Calculated properties

- KMo3Te3 (space group P63/m): a learned potential, quasi-harmonic to first order, at constant pressure, on a structure that the potential relaxed and DFT didn't MLIP-predicted specific heat at constant pressure at 300 K 168.7 J/(mol K)
- Au₂ZnP₅ (space group F-43m, No. 216): a learned potential, quasi-harmonic to first order, at constant pressure, on a structure that the potential relaxed and DFT didn't MLIP-predicted specific heat at constant pressure at 300 K 180.0 J/(mol K)
- MoCu2Al4 (space group I4/mmm): a learned potential, quasi-harmonic to first order, at constant pressure, on a structure that the potential relaxed and DFT didn't MLIP-predicted specific heat at constant pressure at 300 K 159.6 J/(mol K)
- Mg₂Ir₅ZnB₂ (space group P4/mbm, No. 127): a learned potential, quasi-harmonic to first order, at constant pressure, on a structure that the potential relaxed and DFT didn't MLIP-predicted specific heat at constant pressure at 300 K 220 J/(mol K)
- Nd3Y(BO3)4 (space group Pm): a learned potential, quasi-harmonic to first order, at constant pressure, on a structure that the potential relaxed and DFT didn't MLIP-predicted specific heat at constant pressure at 300 K 336 J/(mol K)
- PuCo₃B₂ (space group P6/mmm, No. 191): PET-OMat, quasi-harmonic to first order, at constant pressure (on a structure that the potential relaxed and DFT didn't) MLIP-predicted specific heat at constant pressure at 300 K 127.2 J/(mol K)
- TcSb (space group P6₃/mmc, No. 194): PET-OMAD, quasi-harmonic to first order, at constant pressure (on a structure that the potential relaxed and DFT didn't) MLIP-predicted specific heat at constant pressure at 300 K 47.8 J/(mol K)
- CuZn3 (space group Pnma): a learned potential, quasi-harmonic to first order, at constant pressure, on a structure that the potential relaxed and DFT didn't MLIP-predicted specific heat at constant pressure at 300 K 100.0 J/(mol K)
- Nd4Cu3Sb4As4 (space group P-42m): a learned potential, quasi-harmonic to first order, at constant pressure, on a structure that the potential relaxed and DFT didn't MLIP-predicted specific heat at constant pressure at 300 K 369 J/(mol K)
- Li₃CoF₅ (space group P2₁, No. 4): a learned potential, quasi-harmonic to first order, at constant pressure, on a structure that the potential relaxed and DFT didn't MLIP-predicted specific heat at constant pressure at 300 K 191.7 J/(mol K)
- Pd₂Hg₂In (space group P4/mbm, No. 127): PET-OMAD, quasi-harmonic to first order, at constant pressure (on a structure that the potential relaxed and DFT didn't) MLIP-predicted specific heat at constant pressure at 300 K 126.0 J/(mol K)
- KTlPb (space group P4/nmm, No. 129): a learned potential, quasi-harmonic to first order, at constant pressure, on a structure that the potential relaxed and DFT didn't MLIP-predicted specific heat at constant pressure at 300 K 77.1 J/(mol K)
- LaPdGe (space group Pnma): a learned potential, quasi-harmonic to first order, at constant pressure, on a structure that the potential relaxed and DFT didn't MLIP-predicted specific heat at constant pressure at 300 K 75.0 J/(mol K)
- MgRhSn (space group F-43m, No. 216): a learned potential, quasi-harmonic to first order, at constant pressure, on a structure that the potential relaxed and DFT didn't MLIP-predicted specific heat at constant pressure at 300 K 71.7 J/(mol K)
- Ba₂H₃I (space group P-3m1, No. 164): PET-OMAD, quasi-harmonic to first order, at constant pressure (on a structure that the potential relaxed and DFT didn't) MLIP-predicted specific heat at constant pressure at 300 K 112.8 J/(mol K)
- TiRuB (space group P-62m): PET-OMAD, quasi-harmonic to first order, at constant pressure (on a structure that the potential relaxed and DFT didn't) MLIP-predicted specific heat at constant pressure at 300 K 62.1 J/(mol K)
- Rh₃In₃Ge₄ (space group Im-3m, No. 229): a learned potential, quasi-harmonic to first order, at constant pressure, on a structure that the potential relaxed and DFT didn't MLIP-predicted specific heat at constant pressure at 300 K 242 J/(mol K)
- CsSrOs4P4 (space group P4/mmm): PET-OMAD, quasi-harmonic to first order, at constant pressure (on a structure that the potential relaxed and DFT didn't) MLIP-predicted specific heat at constant pressure at 300 K 229 J/(mol K)
- Hf₂BN (space group R-3m, No. 166): PET-OMAD, quasi-harmonic to first order, at constant pressure (on a structure that the potential relaxed and DFT didn't) MLIP-predicted specific heat at constant pressure at 300 K 78.4 J/(mol K)
- SrPtP₂ (space group Cmcm, No. 63): PET-OMAD, quasi-harmonic to first order, at constant pressure (on a structure that the potential relaxed and DFT didn't) MLIP-predicted specific heat at constant pressure at 300 K 91.6 J/(mol K)
- zirconium carbide (ZrC) (space group Fm-3m, No. 225): a learned potential, quasi-harmonic to first order, at constant pressure, on a structure that the potential relaxed and DFT didn't MLIP-predicted specific heat at constant pressure at 300 K 37.4 J/(mol K) [experimental value: heat capacity = 37.8 J/(mol K) (B1)]
- Lu2YPd3As3 (space group Amm2): a learned potential, quasi-harmonic to first order, at constant pressure, on a structure that the potential relaxed and DFT didn't MLIP-predicted specific heat at constant pressure at 300 K 221.4 J/(mol K)
- Li11Ir7Pt4Ga22 (space group C2/m): a learned potential, quasi-harmonic to first order, at constant pressure, on a structure that the potential relaxed and DFT didn't MLIP-predicted specific heat at constant pressure at 300 K 1025 J/(mol K)
- LuPdBC (space group P4/nmm, No. 129): a learned potential, quasi-harmonic to first order, at constant pressure, on a structure that the potential relaxed and DFT didn't MLIP-predicted specific heat at constant pressure at 300 K 80.8 J/(mol K)